At the r2SCAN level, B-Ta2O5 shows a fixed-lattice dE_CBM/dT at 300 K of -0.13 meV/K, a conduction band edge shift due to zero-point motion in a fixed cell of -247 meV and a phonon-induced CBM shift at T = 300 K in a fixed cell of -267 meV.
According to PBEsol, In2Al2PBi3 (P-4m2) has a volume of 31.6 Å³ per atom.
At the PBEsol+DMFT at 600 K with a fixed double counting, paramagnetic level, Ni2Pd9AgTe2 (P4/mmm) (double counting: fixed, bands: pbesol, kelvin: 600) shows a DMFT bandgap E_g in the PM phase of 0.0 eV, a max. long-lived local moment m_z (DMFT, PM phase) of 0.75 Bohr magnetons and a largest equal-time local moment ⟨m_z²⟩^(1/2) from dynamical mean-field theory (DMFT) of 1.06 Bohr magnetons.
At the r2SCAN level, Y5MgAg4 (P4/mmm) shows a resistivity ρ_a at T = 300 K of 27 micro-ohm cm and a ρ_c(300 K) of 35 micro-ohm cm.
According to HSE06, Zn4SSe2Te (Pmm2) has an E_f of -0.80 eV/atom.
At the r2SCAN level, Zr3FeZn2 (Cmmm) shows a saturation magnetic polarisation J_s of 0.017 T and a spin polarisation at the Fermi level of 52 %.
At the r2SCAN + spin-orbit coupling level, electrons in TmCuGe (P63/mmc) (remark: The undoped crystal's own electrons and holes change the coefficient by 10 μV/K or more up to 10²¹ per cm³ at 300 K, up to 10²¹ at 600 K and up to 10²¹ at 900 K, and the second set's often at heavier doping and lower temperature too. Those values hang on the overlap, and on giving electrons and holes the same relaxation time. r2SCAN can close a real gap. In the DFT code and without spin-orbit coupling, HSE06 gives these bands no gap) shows a thermoelectric power (TEP) at 300 K with doping of 1e+18 per cubic centimetre of -12 uV/K, a thermoelectric power (TEP) at 300 K with doping of 1e+19 per cubic centimetre of -12 uV/K, a thermoelectric power (TEP) at 300 K with doping of 1e+20 per cubic centimetre of -12 uV/K and a thermoelectric power (TEP) at 300 K with doping of 1e+21 per cubic centimetre of -13 uV/K.
At the r2SCAN level, LaRh2Bi (R-3m) shows an imaginary dielectric function ε_2 (interband only) at 0.5 eV of 25, an imaginary dielectric function ε_2 (interband only) at 0.75 eV of 17, an imaginary dielectric function ε_2 (interband only) at 1 eV of 11, an imaginary dielectric function ε_2 (interband only) at 1.25 eV of 14, an imaginary dielectric function ε_2 (interband only) at 1.5 eV of 15 and an imaginary dielectric function ε_2 (interband only) at 2 eV of 15.
According to r2SCAN, the Y3Au2–ZnTe(001) interface has an interfacial energy γ of -0.93 J m-2.
According to r2SCAN + spin-orbit coupling, electrons in the conduction band of NaZnP (P4/nmm) has a thermoelectric power (TEP) at 900 K with doping of 1e+18 per cubic centimetre of -547 uV/K, a thermoelectric power (TEP) at 900 K with doping of 1e+19 per cubic centimetre of -354 uV/K and a thermoelectric power (TEP) at 900 K with doping of 1e+20 per cubic centimetre of -167 uV/K.
At the PET-OMat-S (machine-learned potential) level, MoCo5 (P-62m) (remark: without LO-TO splitting) shows a highest Γ-point phonon frequency of 265 1/cm.
At the r2SCAN+rVV10 with HSE06 band edges level, the As_Se defect in cristobalite-like GeSe2 (I-42d) shows a PL FWHM (300 K, hole capture, initial charge -1) of 0.27 eV.
At the HSE06 + spin-orbit coupling level, SrAu2P4 (Fddd) shows an intrinsic electron or hole concentration at 300 K of 4.8e+15 per cm³, an intrinsic electron or hole concentration at 600 K of 1.1e+18 per cm³ and an intrinsic electron or hole concentration at 900 K of 8.6e+18 per cm³.
According to r2SCAN, KLiCd3O4 (Cm) has an E_g (r2SCAN, no SOC) of 1.14 eV.
According to r2SCAN, Sr2Ag4GaAl3 (P-4m2) has a maximum ρλ over the transport axes of 23.5 ×10⁻¹⁶ Ω m².
According to r2SCAN+rVV10, Rb2P3 (Fddd) has a formation energy relative to the convex hull of 0.0 meV atom⁻¹, a cohesive energy of the solid of 3.03 eV/atom and a density ρ of 2.80 g/cm^3.
According to r2SCAN, GaSnO2 (R-3m) has an absorption cross section per particle volume (C_abs/V) for a small sphere immersed in water, 400 to 700 nm of 45 μm²/μm³ and an absorption cross section per particle volume (C_abs/V) for a small sphere immersed in water, 700 to 1350 nm of 0.82 μm²/μm³.
According to r2SCAN, Ru3Os6Ga3Al3GeSi8 (P-1) has a bulk modulus B_0 of 209 GPa.
According to r2SCAN, InTaO4 (Pnc2) has a total (electronic + ionic) dielectric constant of 18.6.
At the r2SCAN level, Cr2Ni9Sb (P4/mmm) shows a total magnetic moment per atom of 0.42 μB/atom.
At the HISS level, Hg2Mg3S3Te2 (R3m) shows a volume of 27.4 Å³ per atom.
According to PBEsol, Cd2Mg5O7 (R3m) has a volume of 13.1 Å³ per atom.
According to HSE06, CaCr2O7 (P21) has a high-frequency dielectric constant of 2.80, an index of refraction of 1.67, an optical anisotropy Δn of 0.132, a below-bandgap Fresnel reflectance of 0.064 and an electronic polarizability of 15.3 Å³ per formula unit.
According to r2SCAN with HSE06's shift, amorphous Si52Y23Al18Ba7 oxynitride with 33% N (remark: a learned potential made the glass) has a calculated Tauc gap energy E_T of 4.606 eV and a n (λ = 633 nm) of 1.848.